Computed values

1. CaTe2O5 (P2_1/c): HSE06+D3 conventional cell volume (Z = 4) 516.8 Å³
2. MoIr3 (P63/mmc): MACE-MPA-0 (machine-learned potential) conventional cell volume 116.0 Å³, number of atoms in the cell 8, volume per atom 14.50 Å³
3. MoCoAl (P31m): MACE-MPA-0 (machine-learned potential) conventional cell volume (Z = 3) 121.2 Å³, volume per atom 13.47 Å³
4. BaAgSb (P6_3/mmc): PET-OMAD-S (machine-learned potential) conventional cell volume (Z = 2) 182.7 Å³
5. CsKMgPb (Ama2): GGA-PBEsol conventional cell volume (16 atoms) 690.9 Å³
6. VWCu2 (Cmmm): TPSS conventional cell volume (8 atoms) 104.2 Å³, volume per atom 13.03 Å³
7. marcasite CrSb2: optB88-vdW conventional cell volume (6 atoms) 139.4 Å³
8. GaVO4 (I-4): r²SCAN conventional cell volume (Z = 2) 232.6 Å³, volume per atom 19.38 Å³
9. Sc4S3 (R-3m): rev-vdW-DF2 conventional cell volume (hexagonal axes, Z = 3) 393.7 Å³, volume per atom 18.75 Å³
10. ordered Ge1.5Si1.5C (Pmm2): MACE-MPA-0 (machine-learned potential) (remark: doubtful: it relaxed to a cell whose proportions differ from the given one's by over 8%) conventional cell volume 126.1 Å³, number of atoms in the cell 8
11. C14H20Br2O2 (P21/c): r2SCAN+rVV10 conventional cell volume 714.4 Å³, number of atoms in the cell 76
12. ScZr2S4 (Cmmm): r²SCAN conventional cell volume 276.5 Å³, number of atoms in the cell 14
13. ordered Zn0.5Mg0.25Cd0.25S0.75Se0.25 (Pm): WC conventional cell volume (8 atoms) 176.6 Å³, volume per atom 22.07 Å³
14. BeSnCTe (I2_12_12_1): GGA-PBEsol conventional cell volume 304.5 Å³, number of atoms in the cell 16
15. Er4Ir7Ge6 (Im-3m): r²SCAN conventional cell volume 573.2 Å³, number of formula units Z 2, volume per atom 16.86 Å³
16. ordered CdS0.5Se0.5 (R-3m): GGA-PBEsol conventional cell volume (hexagonal axes) 252.6 Å³, number of atoms in the cell 12
17. KNaSrCaBr6 (R3): PET-OMAD-S (machine-learned potential) conventional cell volume (hexagonal axes) 1020 Å³, number of formula units Z 3, volume per atom 33.99 Å³
18. BaMnO3 (P6_3mc): optB86b-vdW conventional cell volume (10 atoms) 133.2 Å³
19. ordered NiSi0.5Ge0.5 (P4/mmm): GGA-PBE conventional cell volume (4 atoms) 49.31 Å³
20. HfOBr2 (Immm): r²SCAN conventional cell volume 206.2 Å³, number of formula units Z 2, volume per atom 25.78 Å³
21. TiSnPtS6 (R3): r2SCAN+D3(BJ) conventional cell volume (hexagonal axes, Z = 3) 561.1 Å³
22. RhCoCuNi (Cm): GGA-PBE conventional cell volume (32 atoms) 389.1 Å³
23. fcc LaH3: GGA-PBE conventional cell volume (16 atoms) 172.6 Å³
24. Ga4P2AsSb (P3m1): r²SCAN conventional cell volume 183.3 Å³, number of formula units Z 1